First-principles data

DFT-r2SCAN gives VTi2W3 (P4/mmm) a conventional cell volume of 92.35 Å³, a number of atoms in the cell of 6 and a volume per atom of 15.39 Å³.